crystal & symmetry & case & method & result \\
\hline
Zr2Co5ZnB2 & P4/mbm & - & r²SCAN & Zr 4d partial density of states at the Fermi level per eV per Zr atom 0.20; Co 3d partial density of states at the Fermi level per eV per Co atom 0.30; Zn 3d partial density of states at the Fermi level per eV per Zn atom 0.014; B 2p partial density of states at the Fermi level per eV per B atom 0.088 \\
1T-HfS2 & P-3m1 & at p = 6 GPa & r2SCAN+D3(BJ) & relative change in volume ΔV/V_0 -10.85 % \\
YMn3B2 & P6/mmm & - & r²SCAN & maximum atomic magnetic moment μ_max 2.39 μ_B; magnetic polarization J 1.07 T; magnitude of the spin polarisation P at the Fermi energy 53 %; energy advantage of parallel spin alignment over the best alternative arrangement 44 meV per magnetic atom \\
Sc5Ge2Te2 & Cmce & - & r²SCAN & cell volume per atom 22.0 Å3/atom \\
LaRuAsN & P4/nmm & - & r²SCAN & elastic constant C11 235 GPa; elastic constant C12 98.5 GPa; elastic constant C13 106 GPa; elastic constant C33 313 GPa; elastic constant C44 75.4 GPa; elastic constant C66 89.7 GPa \\
Ba2OPo & P4/nmm & - & r2SCAN+D4 & average electron effective mass 0.36 m_e \\
Ba2AuAs & R3m & - & r2SCAN+rVV10 & energy above the convex hull 122 meV per atom; cohesion energy 3.86 eV atom⁻¹; crystallographic density D_x 6.10 g/cm³; spin-orbit-corrected formation energy per atom -1.004 eV atom⁻¹ \\
(0001) Sc2VFe3 surface & P63/mmc & - & r²SCAN & γ_surf 2.11 J m-2 \\